With r²SCAN+rVV10, we obtain for amorphous Al50Hf50 oxynitride with 50% N (remark: a learned potential made the glass) a mean Born charge (Al) of 2.77 e, a mean Born charge (Hf) of 4.55 e, a mean Born charge (N) of -2.86 e and a mean Born charge (O) of -2.40 e.
With r²SCAN+rVV10, we obtain for silver magnesium tin selenide (Ag2MgSnSe4) [I-42m, no. 121] a volume of 27.0 Å³ per atom.
With DFT-PBEsol, we obtain for a neutral interstitial oxygen atom (O_i) in Rb2HgC4N4 [I41/amd, no. 141] (vs. pure elements, 44 atoms/cell) a formation energy of 2.97 eV.
Calculations on Zr3NbZn2 intermetallic [Cmmm, no. 65] with DFT-r2SCAN yield an interband ε2 (3 eV) of 16 and an interband ε2 (5 eV) of 8.9.
Calculations on strontium lanthanum oxide (SrLa2O4) [Fd-3m, no. 227] with DFT-r2SCAN yield a rms displacement along one axis at 298 K (Sr) of 0.090 Å, a rms displacement along one axis at 298 K (La) of 0.081 Å and a rms displacement along one axis at 298 K (O) of 0.096 Å.
Calculations on a random alloy of CaVAlO4 [Pnma, no. 62] with r²SCAN+U yield a mean sizes of spin moments in atomic spheres (V) of 1.50 μB.
Calculations on amorphous In66Sn23Al11 oxide with r²SCAN+rVV10 (remark: a learned potential made the glass) yield a density of 6.44 g/cm³.
With DFT-r2SCAN, we obtain for HfTiCoIn intermetallic [P4mm, no. 99] a density of states within about 0.2 eV of the Fermi level of 0.811 states/eV per atom, a mean Fermi velocity of 2.612 10⁵ m/s, a spin polarisation near the Fermi level of 8.95 % and a largest spin moment on one atom of 1.262 μB.
With r²SCAN+rVV10, we obtain for bis(thiourea) cadmium thiocyanate [P-1, no. 2] a mean Bader basin volume (Cd) of 16.0 Å³, a mean Bader basin volume (C) of 8.7 Å³, a mean Bader basin volume (N) of 16.5 Å³, a mean Bader basin volume (H) of 3.0 Å³ and a mean Bader basin volume (S) of 28.4 Å³.
Calculations on C12H14Cu3N16O6 [P-1, no. 2] with r²SCAN+rVV10 yield a gap slope with pressure of -17.2 meV/GPa, a theoretical gap slope with log volume of 0.26 eV, a theoretical least direct gap slope with log volume of 0.72 eV, a log moment slope with log volume of 0.04 and a hydrostatic bulk modulus of 15.4 GPa.
With DFT-r2SCAN, we obtain for the 119Sn Mössbauer spectrum of Ag2InSn [P4/mmm] an isomer shift against CaSnO3 or SnO2 (Sn) of 2.48 mm/s and a quadrupole splitting (Sn) of 0.03 mm/s.
With DFT-HSE06, we obtain for C11H9Br3Cu2N2O2 [P-1, no. 2] a theoretical band gap of 2.92 eV.